Computed values

## CrWN2 in Cm, (001) in-plane biaxial strain of -0.75%
DFT (PBEsol) results
unit-cell parameter a: 4.872 Å
lattice constant b: 2.853 Å
c-axis lattice parameter: 5.531 Å
theoretical density: 11.91 g cm⁻³
mean NN distance: 2.086 Å
shortest bond length from N to its first coordination sphere: 2.075 Å

## W3MoTe2Se6 in P-6m2
r2SCAN and r2SCAN+rVV10 results
ω_LO,max: 305 cm^-1

## Sc5HfZn4 in P4/mmm
r2SCAN meta-GGA results
average imaginary part of the interband relative permittivity (800–2500 nm): 22

## CsSbClF3 in I-42m
r2SCAN meta-GGA results
ν of the strongest IR band: 459 cm^-1
maximum IR mode intensity: 623 km/mol
summed IR intensity ΣI_IR: 1604 km/mol
ω_LO,max: 573 cm^-1

## quartz-type germanium dioxide, Al-on-Ge substitution (Al_Ge)
HSE06 hybrid DFT results
luminescence band width at room temperature for capture of an electron by the defect with charge 0: 0.76 eV

## Co3Al2 in P4/mmm, +1.5% equibiaxial strain in (001), other strain components zero
DFT (PBEsol) results
magnetic moment per atom: 0.40 μB per atom

## HgAsP in Pna21, temperature: 900, bands: hse06, carriers: electrons, doping: 19
phonons at Γ and the response to a field (r2SCAN) results
static dielectric constant used in AMSET: 18.1
effective polar-mode energy E_po: 9 meV

## ReO2F3 in P21/c
r2SCAN+rVV10 results
effective electron mass in the b direction: 16 m0
effective electron mass at 9° to the [101] direction: 34 m0
conduction-band effective mass at 25° from the a axis: 44 m0